Crystal & Space group & Case & Method & Remark & Result \\
\hline
molybdenum gallium silicide (MoGaSi) & Fdd2 & - & r²SCAN & - & density 7.52 g/cm³; cohesive energy 4.64 eV/atom; states at Fermi level 0.511 per eV per atom \\
calcium zinc silicide (Ca$_2$Zn$_5$Si) & Cmcm & - & r²SCAN & - & unscreened plasma energy of free electrons 3.77 eV; least unscreened plasma energy over polarisations 3.18 eV; lowest plasmon 12.67 eV; plasmonic quality −ε1/ε2 at 633 nm 0.15; sunlight absorbed by an opaque piece 36 %; daylight through a 10 nm film 25 % \\
Zn$_3$TeSe$_2$ & Cc & F$_{Te}$ center & r2SCAN+rVV10 with HSE06 band edges & - & transition level above valence band (+1/-1) 1.57 eV; transition level below conduction band (+1/-1) 0.70 eV \\
AgGaTeS & I212121 & - & r2SCAN+rVV10 and r2SCAN & - & strongest Raman line 198 cm-1; strongest Raman line percent of area 32; strongest Raman line efficiency 2800 ×10⁻⁹ per cm per sr; total Raman efficiency 8600 ×10⁻⁹ per cm per sr; mean electronic permittivity 7.97 \\
scandium cobalt platinum silicide (Sc$_2$CoPt$_3$Si$_4$) & P$\bar{4}$m2 & - & r²SCAN & - & mean Bader charge (Sc) 1.67 e; mean Bader charge (Co) -0.24 e; mean Bader charge (Pt) -2.27 e; mean Bader charge (Si) 0.93 e \\
potassium silver lead iodide (KAgPb$_2$I$_6$) & R3 & - & r2SCAN+rVV10 & - & computed band gap 2.48 eV \\
PtY$_8$Sb$_3$Te$_4$ & R$\bar{3}$m & - & r2SCAN+rVV10 & - & states at Fermi level with spin-orbit coupling 0.48 per eV per atom \\
single-layer TiS$_3$ in contact with IrTe$_2$ & - & - & r2SCAN+rVV10 & - & spacing 3.258 Å; work function of the contact 5.165 eV \\
thulium iron carbide (Tm$_2$Fe$_{17}$C$_3$) & R$\bar{3}$m & - & r²SCAN & - & field gradient Vzz (C) 0.86 ×10²¹ V/m²; field gradient's asymmetry (C) 0.46 \\
Hf$_4$AlC$_2$Bi & P$\bar{6}$m2 & - & r²SCAN & - & mean Bader charge (Hf) 1.59 e; mean Bader charge (Al) -0.90 e; mean Bader charge (C) -2.28 e; mean Bader charge (Bi) -0.91 e \\
K2Ce(NO3)6 & P21/c & - & r²SCAN & - & energy above hull 0.0 meV/atom; cohesive energy 4.13 eV/atom; density 2.78 g/cm³ \\
barium aluminum antimonide (Ba$_3$Al$_2$Sb$_4$) & Pnma & temperature: 900 & a constant relaxation time in r2SCAN with spin-orbit coupling & - & Seebeck coefficient without doping at 900 K 225 μV/K \\
potassium iridium fluoride (K$_3$IrF$_6$) & P2$_1$/c & - & HSE & - & computed band gap 4.79 eV \\
Ca4PtSn3 & Pmm2 & - & r²SCAN & - & permittivity at 633 nm (ε1) 5.3; permittivity at 633 nm (ε2) 15 \\
barium iridium germanide (BaIrGe$_2$) & Cmcm & - & r²SCAN & - & states at the Fermi level 0.51 per eV per atom \\
rubidium potassium osmium oxide (Rb$_3$KOs$_2$O$_8$) & P$\bar{3}$m1 & - & HSE & - & computed least direct gap 2.55 eV \\
TcO$_3$Cl & P2$_1$/c & - & r2SCAN+rVV10 & - & electron mass (at 9° from a) 3.0 m_e; electron mass (along b) 7.2 m_e; electron mass (at 9° from the normal to the ab plane) 11 m_e \\
Sr$_3$PdZn intermetallic & P2$_1$/m & - & r²SCAN & - & quadrupole coupling size (Zn) 12.0 MHz; highest NQR line (Zn) 3.61 MHz \\
C16H11BrO & P21/c & at 3 GPa & r2SCAN-L & - & computed band gap 1.80 eV \\
Zn$_2$Mg$_2$STe$_3$ & R3m & - & PET-OMat-S (machine-learned potential) & - & volume 29.4 Å³ per atom \\
zinc scandium indium selenide (ZnScInSe$_3$) & Cmcm & - & r2SCAN+rVV10 & - & energy above hull 64 meV/atom; cohesive energy 3.92 eV/atom; density 5.31 g/cm³ \\
MoK$_2$As$_2$O$_9$ & P2$_1$/c & - & r2SCAN shifted to the HSE06 gap & - & refractive index at long wavelengths 1.77; electronic permittivity 3.12; refractive index at 589 nm 1.80; birefringence at long wavelengths 0.130; birefringence at 589 nm 0.141; Abbe number 30 \\
lithium silver chloride (Li$_4$AgCl$_6$) & Cc & - & r²SCAN & - & formation energy -1.61 eV per atom \\
Sr2TaN3 & C2/c & - & r2SCAN+rVV10 & - & bulk modulus 81 GPa \\
amorphous Al78Si22 oxynitride with 50% N & - & - & r2SCAN+rVV10 & a learned potential made the glass; this method failed its lab check; its conductivities tend to be low & Allen-Feldman thermal conductivity (100 K) 0.548 W/(m K); Allen-Feldman thermal conductivity (150 K) 0.892 W/(m K); Allen-Feldman thermal conductivity (200 K) 1.16 W/(m K); Allen-Feldman thermal conductivity (250 K) 1.35 W/(m K); Allen-Feldman thermal conductivity (400 K) 1.68 W/(m K); Allen-Feldman thermal conductivity (500 K) 1.79 W/(m K) \\
bismuth indium ruthenium oxide (BiInRuO$_6$) & P$\bar{3}$1c & - & r²SCAN & - & resistivity times mean free path along worst axis 88.4 ×10⁻¹⁶ Ω m²; spin polarisation of current 28 % \\
cesium yttrium thallium selenide (CsY$_2$TlSe$_4$) & P$\bar{6}$m2 & (11$\bar{2}$0)-oriented surface, 6.2 Å film & GGA-PBEsol & - & computed band gap 1.38 eV \\
K$_3$B$_6$O$_{10}$Br & R3m & - & r²SCAN & - & mean Bader charge (K) 0.87 e; mean Bader charge (B) 2.43 e; mean Bader charge (O) -1.64 e; mean Bader charge (Br) -0.81 e \\
Cr$_2$NiIr intermetallic & P4/mmm & - & r²SCAN & - & unscreened plasma energy of free electrons 5.24 eV; least unscreened plasma energy over polarisations 4.99 eV; lowest plasmon 11.89 eV; sunlight absorbed by an opaque piece 36 %; daylight through a 10 nm film 9 %; width of hyperbolic range 0.00 eV \\
palladium rhodium sulfide (PdRh$_2$S$_4$) & Fd$\bar{3}$m & - & r²SCAN & - & field gradient Vzz (Pd) 0.00 ×10²¹ V/m²; field gradient Vzz (Rh) -4.25 ×10²¹ V/m²; field gradient's asymmetry (Rh) 0.00; field gradient Vzz (S) 1.70 ×10²¹ V/m²; field gradient's asymmetry (S) 0.00; quadrupole coupling size (S) 2.86 MHz \\
monolayer PbI2 on TaSe2 & - & - & r2SCAN+rVV10 with HSE06 band edges & this method failed a lab check: a barrier's change between two contacts, against spectra & hole barrier 1.27 eV \\
Ti$_2$Al$_3$ intermetallic & P4/m & - & r²SCAN & - & interband ε2 (0.5 eV) 63; interband ε2 (0.75 eV) 44; interband ε2 (1 eV) 33; interband ε2 (1.25 eV) 29; interband ε2 (1.5 eV) 26; interband ε2 (2 eV) 19 \\